DFT results

We ran r2SCAN shifted to the HSE06 gap + SOC on K2BiWO4(PO4) (space group Ibca) and found that its refractive index at long wavelengths is 1.80, its electronic permittivity is 3.25, its refractive index at 589 nm is 1.84, its birefringence at long wavelengths is 0.037, its birefringence at 589 nm is 0.039 and its Abbe number is 30.